DFT results

Q: What does r²SCAN give for the Tb-Ni-Au compound TbNi4Au (No. 216)?
A: The bulk elastic modulus is 161 GPa.